Simulation summary

| Formula | Symmetry | Method | Result |
|---|---|---|---|
| DyPdSb | P63mc | r2SCAN | unit cell volume 134.4 Å³; number of formula units Z 2 |
| SnGeSi4O12 | C2 | PBEsol | unit cell volume (36 atoms) 485.8 Å³ |
| Co9MoTa2 | R3m | r2SCAN | unit cell volume (hexagonal axes, Z = 3) 414.1 Å³ |
| Sr2PdAg | P4/mmm | SCAN | unit cell volume (Z = 1) 108.4 Å³; volume per atom 27.10 Å³ |
| defect chalcopyrite In2CdTe4 | I-4 | PBEsol | unit cell volume (14 atoms) 483.1 Å³ |
| TaTi5Fe2 | P-4m2 | HSE06 | unit cell volume (8 atoms) 118.8 Å³ |
| SiO2 | P6222 | SevenNet-0+D3(BJ) (machine-learned potential) | unit cell volume 124.6 Å³; number of formula units Z 3; volume per atom 13.84 Å³ |
| AlB3N4 | R3m | r2SCAN | unit cell volume (hexagonal axes, Z = 3) 168.0 Å³; volume per atom 7.001 Å³ |
| InGaAl4P2Bi4 | Cm | r2SCAN+SOC | unit cell volume 688.3 Å³; number of formula units Z 2 |
| ZrGeSiO6 | P2 | SevenNet-l3i5 (machine-learned potential) | unit cell volume (9 atoms) 168.5 Å³ |
| CdTl2Se2 | Pbam | PBEsol | unit cell volume (Z = 2) 281.6 Å³ |
| Ga3Ag | P4/mmm | PBEsol | unit cell volume 68.43 Å³; number of atoms in the cell 4; volume per atom 17.11 Å³ |
| Be2C | Fm-3m | r2SCAN | unit cell volume 80.64 Å³; number of formula units Z 4; volume per atom 6.720 Å³ |
| W3TiC2 | P63/mmc | SevenNet-0 (machine-learned potential) | unit cell volume 153.3 Å³; number of formula units Z 2; volume per atom 12.78 Å³ |
| AlGaInP3 | I4mm | r2SCAN | unit cell volume 231.4 Å³; number of formula units Z 2 |
| Ag3Cu3Pt | Cmcm | PBEsol | unit cell volume 396.4 Å³; number of formula units Z 4; volume per atom 14.16 Å³ |
| CrMg2N3 | Cmc21 | r2SCAN | unit cell volume 280.6 Å³; number of atoms in the cell 24 |
| MgInTe2I | P2/m | PET-MAD-S 1.6 (machine-learned potential) | unit cell volume 166.2 Å³; number of atoms in the cell 5 |
| CuAu-ordered GaAlAs2 | P-4m2 | PET-OMAD-S+D3(BJ) (machine-learned potential) | unit cell volume 88.60 Å³; number of formula units Z 1 |
| InLiRu4Nb2 | P4/mmm | PBEsol | unit cell volume (Z = 1) 118.4 Å³; volume per atom 14.80 Å³ |
| LuCuCoP2 | I-4m2 | MACE-MPA-0 (machine-learned potential) | unit cell volume 138.5 Å³; number of formula units Z 2 |
| Co2Pt3Ni2 | Cm | EAM (force field) | unit cell volume (Z = 2) 174.7 Å³; volume per atom 12.48 Å³ |
| rock-salt BaSe | Fm-3m | r2SCAN+rVV10, at 300 K with vibrations | unit cell volume 292.0 Å³; number of formula units Z 4; volume per atom 36.50 Å³ |
| Sr2AlNbO6 | Fm-3m | r2SCAN+rVV10 | unit cell volume 468.8 Å³; number of formula units Z 4 |